Computed values

Pb3O4 in P42/mbc, on the r2SCAN structure by DD-RSH-CAM with spin-orbit coupling -> calculated Eg 2.7 eV [lab value: band gap = 2.25 eV (red lead)]